At the r²SCAN level, Cu12ZnAl3 (space group P4/mmm) shows a plasma frequency of 8.08 eV, a vF,rms of 10.2 ×10⁵ m/s, an interconnect figure of merit ρλ of 7.93 ×10⁻¹⁶ Ω m², a minimum plasma frequency of 7.83 eV, a maximum Drude plasma frequency of 8.20 eV and a ρλ product along the best axis of 7.64 ×10⁻¹⁶ Ω m².
At the r²SCAN level, SnSi7 (space group I-42m) (lattice fixed to that of GeSi7) shows a mean nearest-neighbour distance of 2.336 Å and an average distance from the Sn site to its 4 nearest neighbors of 2.515 Å.